Within r²SCAN, Mn₅CuAl₆ (Cmmm) is found to have a plasma frequency of 3.46 eV, a rms Fermi velocity of 4.21 ×10⁵ m/s, a resistivity times mean free path of 18.8 ×10⁻¹⁶ Ω m², a lowest plasma frequency of 2.81 eV, a highest plasma frequency of 4.03 eV and a resistivity times mean free path along best axis of 16.0 ×10⁻¹⁶ Ω m².

Within r²SCAN, Fe₂Pd₃Pt (Cmmm) is found to have a permittivity at 633 nm (ε1) of -7.0 and a permittivity at 633 nm (ε2) of 26.

Within r²SCAN, BaTiO₃ (R3̄) (constrained to the BaZrO₃ lattice) is found to have a mean distance to the nearest neighbour of 2.028 Å and a mean distance from the Ti site to its 6 nearest neighbours of 2.096 Å.

Within r²SCAN+rVV10, WV₂S₆ (R3̄) is found to have a lowest optical phonon at the zone centre (negative if imaginary) of 15.69 cm⁻¹.

HfZrTi₄ (Immm) was studied in SevenNet-l3i5 (machine-learned potential), where its volume equals 19.3 Å³ per atom.

CaRhPdP₂ (I4̄m2) was studied in r²SCAN, where its states at the Fermi level per eV per atom of its element (Ca 3d) equals 0.26, its states at the Fermi level per eV per atom of its element (Rh 4d) equals 0.87, its states at the Fermi level per eV per atom of its element (Pd 4d) equals 0.41 and its states at the Fermi level per eV per atom of its element (P 3p) equals 0.30.

Within GGA-PBEsol, MgScPtRh (F4̄3m) (remark: doubtful: the average over energy may be far from the value at the Fermi level itself, and can even change the other way) is found to have a density of states within about 0.2 eV of the Fermi level of 0.470 states/eV per atom.

Within r²SCAN+rVV10, Tl₂U₂HfSe₆ (C2/m) is found to have a mean Bader basin volume (Tl) of 31.8 Å³, a mean Bader basin volume (U) of 22.2 Å³, a mean Bader basin volume (Hf) of 13.8 Å³ and a mean Bader basin volume (Se) of 34.2 Å³.

YP(100) deposited on BeSe(100), lattice match 2 was studied in r²SCAN+rVV10 (remark: this method failed a lab check: work of separation), where its work of separation equals 0.835 J/m².

V₂FeRh₃ (Cmmm) was studied in r²SCAN, where its net magnetic moment equals 0.10 μB per atom.

CaHf₄N₅ (R3̄m) was studied in r²SCAN, where its interband ε2 (3 eV) equals 1.1 and its interband ε2 (5 eV) equals 3.7.

Sr₃TbRhO₆ (R3̄c) (calculated at 300 K) was studied in r²SCAN, where its cubic forces at classical thermal displacements percent of harmonic equals 15, its four phonon percent of heat carrying phonons scattering equals 5 and its tunnelling percent of conductivity equals 8.